Computed values

[r²SCAN with spin–orbit coupling] Sr2Bi intermetallic (I4/mmm, tetragonal) (remark: The undoped crystal's own electrons and holes change the coefficient by 10 μV/K or more up to 10²⁰ per cm³ at 300 K, up to 10²¹ at 600 K and up to 10²¹ at 900 K, and the second set's often at heavier doping and lower temperature too. Those values, of which some even have their sign reversed, hang on the overlap, and on giving electrons and holes the same relaxation time. r2SCAN can close a real gap. HSE06 gives these bands no gap): thermopower S (undoped, T = 600 K) = 2 uV/K, thermopower S (undoped, T = 900 K) = -12 uV/K